Compound	Space group	Method	Energy to promote an f electron to empty band states (Hubbard-I limit) [eV]
Yb2O3	R-3c	GGA-PBEsol	7.0
CeB12	Fm-3m	GGA-PBEsol	0.8
NaEuZnO3	P6_3mc	GGA-PBEsol	7.5
EuAlTeO6	P312	GGA-PBEsol	8.3
YbVO4	Cmcm	GGA-PBEsol	7.2
USi	Imma	GGA-PBEsol	0.4
Eu(OH)Br2	P21/m	GGA-PBEsol	8.7